Calculated properties

Crystal & Space group & System & Theory & Longest Ni bond length in the first coordination shell [Å] & Strain perpendicular to the (100) plane [%] \\
\hline
IrNiCu2 & C2/m & +2% biaxial strain in the (100) plane & r2SCAN & 2.617 & -1.483 \\